| Formula | Symmetry | Functional | Reflectivity for light of wavelength 450 nm [%] | Reflectivity for light of wavelength 550 nm [%] | Reflectivity for light of wavelength 633 nm [%] | Reflectivity for light of wavelength 650 nm [%] |
|---|---|---|---|---|---|---|
| AlNb<sub>3</sub>N | No. 63 | r²SCAN | 54 | 56 | 56 | 56 |